Computed values

According to derived from AMSET without the carriers' screening of phonons (r2SCAN's bands fitted to HSE06's, with spin-orbit coupling), and from the phonons' Boltzmann equation (r2SCAN), CaCd2O3 [Cmcm] has a dimensionless figure of merit at 900 K, optimized over hole concentration, with the phonon thermal conductivity scaled from 300 K of 0.214.
At the derived from AMSET without the carriers' screening of phonons (r2SCAN's bands fitted to HSE06's, with spin-orbit coupling), and from the phonons' Boltzmann equation (r2SCAN+rVV10) level, wurtz-stannite Cu2MgSe4Si shows a dimensionless figure of merit at 900 K, optimized over hole concentration, with the phonon thermal conductivity scaled from 300 K of 0.66.